Simulation summary

With DFT (PBE), we obtain for KBiTi2O6 [I4mm] a volume of the unit cell of 282.0 Å³ and a number of formula units Z of 2.
With vdW-DF-cx, we obtain for niobium pentabromide [P-1, #2] a cell volume of 367.6 Å³, a number of atoms in the cell of 12 and a volume per atom of 30.63 Å³.
Calculations on In2GaAlAs3N [Pm] with DFT (LDA) yield a cell volume of 170.2 Å³, a number of atoms in the cell of 8 and a volume per atom of 21.28 Å³.
Calculations on Cu4Ni2SiGeO10 [Cm, #8] with DFT (PBEsol) (remark: doubtful) yield a unit cell volume (36 atoms) of 408.9 Å³.
With DFT (PBEsol), we obtain for ZrRh6Al [P4/mmm] a cell volume (8 atoms) of 113.9 Å³.
With DFT (r2SCAN), we obtain for the cesium strontium iridium oxide Cs2SrIrO6 [Fm-3m, #225] a volume of the unit cell of 672.8 Å³, a number of formula units Z of 4 and a volume per atom of 16.82 Å³.
Calculations on the niobium iron silicide NbFeSi [Pnma, #62] with DFT (PBEsol) yield a volume of the conventional unit cell of 157.8 Å³ and a number of formula units Z of 4.
With DFT (r2SCAN), we obtain for indium arsenate [Cmmm, #65] a unit-cell volume (Z = 2) of 131.9 Å³.